MgCoFe2Ti3(PO4)6 in P1, triclinic was studied in r²SCAN+U, where its other spins edge below the valence band top equals 2.27 eV and its other spins edge above the conduction band bottom equals 0.24 eV.